Calculated properties

Q: What does r²SCAN+U+rVV10 give for NiAs2O4 (P42/mbc)?
A: The net moment is 0.00 μB per atom.

Task: estimate the r²SCAN with spin–orbit coupling result for electrons in Cd(CH4N2S)2(SCN)2·2H2O (P-1).
Answer: Seebeck coefficient at 600 K (doping 1e+18 per cm³) -718 μV/K, Seebeck coefficient at 600 K (doping 1e+19 per cm³) -520 μV/K, Seebeck coefficient at 600 K (doping 1e+20 per cm³) -321 μV/K and Seebeck coefficient at 600 K (doping 1e+21 per cm³) -119 μV/K

Task: estimate the r²SCAN result for NiRu2Ir3 (P21/m).
Answer: colour CIELAB (L*) 90, colour CIELAB (a*) 0.00, colour CIELAB (b*) 2 and colour CIELAB (C*) 2

Q: What does r²SCAN+rVV10 with HSE06 band edges give for Mn substituting for Al (Mn_{Al}) in Al4SbAs3 (P-43m)?
A: The transition level above valence band (0/-1) is 0.62 eV and the transition level below conduction band (0/-1) is 0.74 eV.

Q: What does r²SCAN give for Tl2ZrF6 (P-3m1) (at 2.5 GPa)?
A: The lowest optical phonon at the zone centre (negative if imaginary) is 46.92 cm⁻¹, the mean electronic relative permittivity is 3.046, the long-wavelength refractive index (mean over directions) is 1.745 and the birefringence (extraordinary less ordinary index) is -0.041.

Q: What does r²SCAN give for BaHfS3 (Pnma)?
A: The gap slope with pressure is -48.0 meV/GPa, the theoretical gap slope with log volume is 2.58 eV, the theoretical least direct gap slope with log volume is 2.58 eV and the hydrostatic bulk modulus is 53.8 GPa.

Q: What does r²SCAN give for YMgRh2 (Fm-3m)?
A: The states at the Fermi level per eV per atom of its element (Y 4d) is 0.35 and the states at the Fermi level per eV per atom of its element (Rh 4d) is 0.40.

Task: estimate the r²SCAN with spin–orbit coupling result for CdI2-type silicon(IV) sulfide (P-3m1).
Answer: undoped Seebeck coefficient (900 K) -322 μV/K

Q: What does r²SCAN give for alpha-niobium oxide phosphate (at 600 K)?
A: The lattice thermal conductivity is 4.7 W/(m K), the isotopically pure lattice thermal conductivity is 4.7 W/(m K), the lattice thermal conductivity in 100 nm grains is 3.9 W/(m K), the lattice thermal diffusivity is 1.6 mm²/s, the isochoric heat capacity is 2.96 MJ/(m³ K) and the heat capacity weighted anharmonic linewidth percent of frequency is 3.1.

Task: estimate the r²SCAN result for CoIrZnGe (F-43m).
Answer: reflectance (450 nm) 48 %, reflectance (550 nm) 56 %, reflectance (633 nm) 60 % and reflectance (650 nm) 59 %

Task: estimate the r²SCAN+U+rVV10 result for cesium thallium manganese bromide (CsTlMnBr4) (P2_1/m).
Answer: electrons per atom (filled shells, Cs 5p) 6.0, band centre from the valence band top (filled shells, Cs 5p) -7.08 eV, electrons per atom (filled shells, Tl 6s) 2.0, band centre from the valence band top (filled shells, Tl 6s) -3.58 eV, electrons per atom (filled shells, Tl 6p) 0.8 and electrons per atom (filled shells, Mn 3d) 5.2

Q: What does HSE give for cesium palladium fluoride (Cs2PdF4) (P4/mmm)?
A: The theoretical band gap is 4.08 eV.

Task: estimate the r²SCAN result for Nb3W5 (Im-3m).
Answer: energy of formation -0.05 eV per atom

Q: What does PET-OMAD-S (machine-learned potential) give for La2ScSn2 intermetallic (Immm)?
A: The lowest optical phonon at the zone centre (negative if imaginary) is -41.40 cm⁻¹.

Task: estimate the GGA-PBEsol result for tantalum niobium chromium carbide (TaNbCr2C2) (P3m1).
Answer: density of states within about 0.4 eV of the Fermi level 0.504 states/eV per atom

Q: What does r²SCAN+rVV10 give for CdIn4P4Se (R3m)?
A: The lattice thermal conductivity along a at 300 K by the Boltzmann equation in r2SCAN is 14.85 W/(m K), the lattice thermal conductivity along b at 300 K by the Boltzmann equation in r2SCAN is 14.85 W/(m K), the lattice thermal conductivity along c at 300 K by the Boltzmann equation in r2SCAN is 7.95 W/(m K), the free path beyond which half of the heat is carried at 300 K by the Boltzmann equation in r2SCAN is 98.8 nm, the mean lattice thermal conductivity with one isotope of each element at 300 K by the Boltzmann equation in r2SCAN is 12.70 W/(m K) and the share of the heat-carrying phonons' scattering that is by four-phonon collisions at 300 K by the Boltzmann equation in r2SCAN is 23.6 %.

Task: estimate the GGA-PBEsol result for Ba3FeSb2O6 (P-3m1) (remark: not the ground state).
Answer: net moment 0.34 μB per atom

Q: What does r²SCAN give for VMnGa2 intermetallic (P4/mmm)?
A: The quadrupole coupling size (Mn) is 46.5 MHz, the highest NQR line (Mn) is 13.9 MHz, the field gradient Vzz (Ga) is -6.15 ×10²¹ V/m², the field gradient's asymmetry (Ga) is 0.00, the quadrupole coupling size (Ga) is 25.4 MHz and the highest NQR line (Ga) is 12.7 MHz.

Q: What does HSE give for cubic tin(IV) oxide (Pa-3)?
A: The theoretical least direct gap is 2.76 eV.
Experimentally, SnO2 (P42/mnm) has a band gap of 3.6 eV (bulk).

Q: What does r²SCAN give for Nb2Ni2Ir intermetallic (P4/mbm)?
A: The states at the Fermi level per eV per atom of its element (Nb 4d) is 0.47, the states at the Fermi level per eV per atom of its element (Ni 3d) is 0.24 and the states at the Fermi level per eV per atom of its element (Ir 5d) is 0.15.

Q: What does r²SCAN give for the (010) surface plane of barium ruthenium germanide (BaRu2Ge2) (Fddd) (13.1 Å film)?
A: The work function is 3.83 eV.

Task: estimate the r²SCAN with spin–orbit coupling result for Fe3Ni4Ir (C2/m).
Answer: magnetic anisotropy constant 4.50 MJ/m³, magnetic anisotropy energy 0.37 meV per magnetic atom, magnetic anisotropy field 7.2 T, magnetic hardness parameter 1.52, bound on the energy product 489 kJ/m³ and spin magnetisation 1.57 T

Q: What does r²SCAN give for yttrium copper silicide (YCu4Si2) (Cmmm)?
A: The absorption of a small sphere in water (400 to 700 nm) is 20 μm²/μm³ and the absorption of a small sphere in water (700 to 1350 nm) is 6.3 μm²/μm³.

Task: estimate the HSE result for NaCuZrCl6 (P-31c).
Answer: theoretical least direct gap 2.72 eV and theoretical band gap with spin-orbit coupling 2.68 eV